Computed values

1. L12 AlCo₃, -1.5% biaxial strain in the (001) plane: LDA net magnetization 0.8 μB/atom
2. MoAl₄ (Cm, No. 8): r²SCAN net magnetization 0.0 μB/atom
3. AgPS (Pnma, No. 62): r²SCAN net magnetization 0.0 μB/atom
4. K₃Ba₂UTe₆ (C2/m, No. 12): r²SCAN+rVV10 net magnetization 0.0 μB/atom
5. ErTeF (P4/nmm, No. 129): HSE06 net magnetization 0.9 μB/atom
6. MgGa2O4 (P213): r²SCAN net magnetization 0.0 μB/atom
7. BaTe₂O₆ (Cmcm, No. 63): r²SCAN0 net magnetization 0.0 μB/atom
8. Mn₂Cu₉Sb (P4/mmm, No. 123), at 1.5 GPa: r²SCAN net magnetization 0.8 μB/atom
9. AgMgZnF₆ (C2/c, No. 15): r²SCAN net magnetization 0.0 μB/atom
10. CePt₂Zn₃ (P6/mmm, No. 191): rMS-RPBEl net magnetization 0.1 μB/atom
11. MnTaS4 (P2/m): r²SCAN+rVV10 net magnetization 0.6 μB/atom
12. LaCoThS₅ (Cc, No. 9): r²SCAN+rVV10 (remark: the magnetic order is undecided) net magnetization 0.0 μB/atom
13. alpha-TaO(PO₄): r²SCAN net magnetization 0.0 μB/atom
14. PtTlPb (F4̄3m, No. 216): r²SCAN+rVV10 net magnetization 0.0 μB/atom
15. Pb6S5 (C2/m): r²SCAN+rVV10 net magnetization 0.0 μB/atom
16. MnIrPtAu (Pmmm, No. 47): HSE06 (remark: not the ground state) net magnetization 1.4 μB/atom